Calculations on Al5 Cu1 Ti4 (P-6m2) with MACE-MPA-0 (machine-learned potential) yield a volume per atom of 16 Å3/atom.
With r2SCAN, we obtain for Sr4SnO6 (R-3c) a volume per atom of 15 Å3/atom.